At the PBEsol level, tetragonal MoGeO4 [P-42_1m] shows an electronic density of states near the Fermi level (within about 0.4 eV) of 0.368 states/eV per atom, an electron spin polarization in an energy window around E_F of 14.08 % and a maximum atom-resolved spin moment of 1.158 μB. At the r²SCAN+rVV10 level, tetragonal ZnInAlTe4 [I-4] shows a calculated min. direct gap of 1.56 eV and a calculated fundamental gap including spin–orbit effects of 1.20 eV.